Computed values

trigonal Cd₄SeTe₅Zn₂ in P3m1, #156 was studied in DFT (PBEsol), where its hole effective mass mh* harmonically averaged over directions equals 0.157 m0, its polycrystalline shear modulus in the Voigt-Reuss-Hill approximation equals 16.61 GPa, its Hill Young's modulus EH equals 44.38 GPa, its stiffness matrix element C11 equals 70.22 GPa and its stiffness matrix element C12 equals 32.82 GPa. tetragonal Mn₅MoNb₄ in P4/mmm, #123 was studied in DFT (r2SCAN), where its ε2^inter(3 eV) equals 25 and its ε2^inter(5 eV) equals 16. A sulfur-on-tungsten antisite in hexagonal SSeW in P6̄m2, #187 (1d (1/3, 2/3, z) with z = 0.5) was studied in r2SCAN+rVV10 with HSE06 band edges, where its unpaired-electron count n_unp at a net charge of 0 equals 0.00 and its unpaired-electron count n_unp at a net charge of -1 equals 1. orthorhombic Ga₃PdRu₂ in Cmmm, #65 was studied in DFT (r2SCAN), where its atomic volume equals 13.7 Å³/atom. tetragonal F₄PbPd in I4/mcm, #140 was studied in DFT (r2SCAN), where its Pb phonon band center equals 78 cm-1, its Pd phonon band center equals 184 cm-1 and its F phonon band center equals 262 cm-1. Mobile holes (h⁺) in α-NaO₃V was studied in HSE06+SOC (remark: The holes are so heavy that they may hop rather than move in bands, which the calculation assumes), where its Seebeck coefficient S at T = 600 K and doping concentration 1e+18 cm⁻³ equals 826 μV K⁻¹, its Seebeck coefficient S at T = 600 K and doping concentration 1e+19 cm⁻³ equals 628 μV K⁻¹, its Seebeck coefficient S at T = 600 K and doping concentration 1e+20 cm⁻³ equals 429 μV K⁻¹ and its Seebeck coefficient S at T = 600 K and doping concentration 1e+21 cm⁻³ equals 232 μV K⁻¹. cubic FeIrRh₆ in Fm3̄m, #225 was studied in DFT (r2SCAN), where its electric field gradient Vzz at Fe equals -0.33 ×10²¹ V/m², its electric field gradient asymmetry η at the iron nucleus equals 0.00, its electric field gradient Vzz at Rh equals 1.88 ×10²¹ V/m² and its electric field gradient asymmetry η at the rhodium nucleus equals 0.48. Within DFT (r2SCAN), tetragonal AsCu₃O₄ in I4̄2m, #121 is found to have a mass per unit volume of 5.71 g/cm^3, a formation energy ΔEcp relative to the most competing phases of 157 meV per atom and a cohesive energy of 3.96 eV/atom.